| Crystal | Symmetry | Method | Cell volume V (Z = 2) [Å³] | Volume per atom [Å³] |
|---|---|---|---|---|
| Sc12Co6Bi | Im-3 | r2SCAN | 730.0 | 19.21 |